formula, theory, Stark shift of Eg [meV], VG [V], capacitance-equivalent thickness (CET) [nm]
H|Si3|NC at +1.5% strain with 16×10¹² holes per cm², "VASP (PBE, rigid bands)", -41, -1.52, 1.75
Br|Si5|CCH at +2.1% strain with 4×10¹² holes per cm², "Our DFT code (LDA, rigid bands)", -26, -1.35, 1.71